Calculated properties

[MACE-MPA-0 (machine-learned potential)] NbN (space group P-62m): unit-cell volume (Z = 3) = 69.39 Å³, volume per atom = 11.56 Å³
[PBEsol] NiWSc (space group Imma): volume of the unit cell = 188.8 Å³, number of formula units Z = 4, volume per atom = 15.74 Å³
[CHGNet 0.3.0 (machine-learned potential)] 4H-ZnS: volume of the unit cell = 162.0 Å³, number of formula units Z = 4, volume per atom = 20.25 Å³
[PET-OMat-S (machine-learned potential)] IrNb9 (space group C2/m): unit cell volume (20 atoms) = 356.0 Å³
[LDA] BaScCu2Ge2 (space group P-3m1): volume of the unit cell = 117.2 Å³, number of atoms in the cell = 6
[HSE06] RuBiO4 (space group P1): unit-cell volume = 151.1 Å³, number of formula units Z = 2
[r2SCAN] InPdLi2 (space group F-43m): cell volume (Z = 4) = 256.8 Å³
[r2SCAN] Al2Pd8Zr (space group C2/m): conventional cell volume (22 atoms) = 333.5 Å³